DFT results

Task: estimate the r2SCAN, from the Fermi surface result for YHf3N4 (Cmmm).
Answer: average Drude plasma frequency 7.18 eV

Task: estimate the r2SCAN, from the Fermi surface result for KTa2RuTe3 (P21/m).
Answer: average Drude plasma frequency 1.52 eV

Q: What does r2SCAN, from the Fermi surface give for tetragonal N2ScZr (P4/mmm, no. 123)?
A: The average Drude plasma frequency is 6.53 eV.

Q: What does r2SCAN, from the Fermi surface give for tetragonal Cu2NiTi (I4/mmm, no. 139)?
A: The average Drude plasma frequency is 3.96 eV.